DFT results

According to SevenNet-l3i5 (machine-learned potential), Ba2SrZr3O9 (space group P-3m1) has a unit-cell volume (Z = 1) of 228.0 Å³.

According to PET-OMAD-S (machine-learned potential), CuIn (space group Pm-3m) has a conventional cell volume of 33.31 Å³, a number of atoms in the cell of 2 and a volume per atom of 16.66 Å³.

According to HSE06+D3(BJ), Hf2Sn2Se5S3 (space group Cm) has a unit cell volume of 563.4 Å³ and a number of formula units Z of 2.

At the EAM (force field) level, CoPdNi (space group P3m1) shows a unit cell volume of 37.65 Å³ and a number of atoms in the cell of 3.

At the PBEsol level, NbVRu3Si2 (space group R3m) shows a unit-cell volume (hexagonal axes) of 300.8 Å³ and a number of formula units Z of 3.

At the PBEsol level, MgZrPt2 (space group Cmcm) shows a conventional cell volume of 280.9 Å³, a number of formula units Z of 4 and a volume per atom of 17.55 Å³.

According to PBEsol, AgIn2AsS2 (space group I-4m2) has a unit cell volume (Z = 2) of 303.5 Å³.

At the LDA level, AlB3PNAs2 (space group Cm) shows a volume of the conventional unit cell (Z = 2) of 197.1 Å³ and a volume per atom of 12.32 Å³.

According to r²SCAN, AgNbO3 (silver metaniobate) (space group Fd-3m) has a unit-cell volume (80 atoms) of 1130 Å³ and a volume per atom of 14.12 Å³.

At the MACE-MPA-0 (machine-learned potential) level, infinite-layer CaCuO2 shows a unit cell volume (4 atoms) of 48.39 Å³.

According to r2SCAN+rVV10, Au6Sn7Si3P12 (space group R3) has a cell volume V (hexagonal axes) of 1760 Å³ and a number of formula units Z of 3.

At the HSE06 level, PbSnO3 (lead metastannate) (space group I4/mcm) shows a conventional cell volume of 268.9 Å³ and a number of formula units Z of 4.